DFT results

At the r2SCAN+U level, Mg4W2O9 in C2/c shows an EFG Vzz (W) of 20.4 ×10²¹ V/m² and a ηQ(W) of 0.25.
At the GW (G0W0 from r2SCAN) level, Rb2Te5 in C2/m shows a calculated smallest direct gap of 1.22 eV, a quasiparticle weight at the valence band maximum of 0.73, a renormalisation factor Z at the conduction-band minimum of 0.74, a calculated E_gap with SO coupling of 0.91 eV and a calculated lowest direct bandgap including spin-orbit interaction of 1.18 eV.
According to r²SCAN, MgHfZn6 in Amm2 has an elastic tensor component C44 of 22.5 GPa, an elastic tensor component C55 of 55.1 GPa and an elastic tensor component C66 of 63.2 GPa.
According to r2SCAN + SOC, C7H4Cl2N4 in P21/c has a SOC-induced valence-band spin splitting of 0.00 meV, an α (VB spin splitting) of 0.00 eV Å, a conduction band spin-splitting energy of 0.00 meV and a k-linear conduction-band spin-splitting coefficient of 0.00 eV Å.
At the r²SCAN level, MnU2N3(011) surface in Immm (N termination above U) shows a work function Φ of 2.79 eV.
At the r²SCAN level, ZrCuAl in Imma shows a shear modulus of 82 GPa and an elastic modulus (E) of 202 GPa.
At the r2SCAN shifted to the HSE06 gap + SOC level, LiTl4I5 in R-3m shows an index of refraction at 589 nm for light polarized perpendicular to the c-axis of 2.64 and a nc(589 nm) of 2.82.
At the r2SCAN + SOC level, p-type carriers in WO3 in Pbcn shows a thermopower at 900 K for a doping level of 1e+18 cm⁻³ of 875 μV/K, a thermopower at 900 K for a doping level of 1e+19 cm⁻³ of 677 μV/K, a thermopower at 900 K for a doping level of 1e+20 cm⁻³ of 479 μV/K and a thermopower at 900 K for a doping level of 1e+21 cm⁻³ of 281 μV/K.